Sr$_4$Bi$_2$O [I4mm] by r2SCAN+rVV10, averaged at 300 K -> average hole effective mass 0.39 m₀
CaGaO$_2$Cl [C2/m] by r2SCAN+rVV10, averaged at 300 K -> average hole effective mass 6.48 m₀